Computed values

HSE06 run on scandium tellurate in P42/mnm, #136 finished: unit cell volume = 211.1 Å³, number of formula units Z = 2
PBE run on TaNb2P3 in Immm finished: cell volume V (12 atoms) = 196.0 Å³, volume per atom = 16.33 Å³
BEEF-vdW run on La2Ag2SiAl in P3m1 finished: volume of the conventional unit cell (Z = 1) = 149.7 Å³, volume per atom = 24.96 Å³
r2SCAN+rVV10 run on Mg4Hg11NiS16 in Fmm2 finished: conventional cell volume (128 atoms) = 3092 Å³
PET-MAD-S 1.6 (machine-learned potential) run on Ga3AlInP3As2 in Cm, #8 finished: unit cell volume = 446.6 Å³, number of formula units Z = 2
r2SCAN run on HfNi2Zn intermetallic in P63/mmc, #194 finished: volume of the conventional unit cell (Z = 2) = 112.2 Å³
PBE run on ZrHfSiGeO8 in I-4m2, #119 finished: volume of the unit cell = 279.0 Å³, number of formula units Z = 2
PET-OMat-S (machine-learned potential) run on ordered CoGe0.125Si0.875 in Pm, #6 finished: unit cell volume = 190.6 Å³, number of atoms in the cell = 16
r2SCAN run on SrNi5As3 in Cmcm finished: volume of the unit cell (36 atoms) = 535.7 Å³
PBE+D3(BJ) run on rocksalt silver(I) chloride in Fm-3m, #225 finished: volume of the conventional unit cell = 168.5 Å³, number of atoms in the cell = 8
LDA run on TaSiC2 in P3m1, #156 finished: conventional cell volume = 143.8 Å³, number of atoms in the cell = 12
r2SCAN run on magnesium aluminum gallium oxide Mg2AlGa3O8 in R-3m, #166 finished: cell volume (hexagonal axes, 42 atoms) = 425.4 Å³, volume per atom = 10.13 Å³